Calculated properties

formula  symmetry  case  theory  solution energy of Cu relative to its pure element [eV]  ΔH_sol(Cu) at saturation [eV]  volume change per Cu solute atom [Å³]  heat of solution at saturation minus that from the element [eV]
HfTa2C3  Immm  dilute Cu solute  DFT-PBEsol  2.85  2.85  8.5  0.00
alpha-Ta2C  P-3m1  dilute Cu solute  DFT (r2SCAN)  2.76  2.76  -2.5  0.00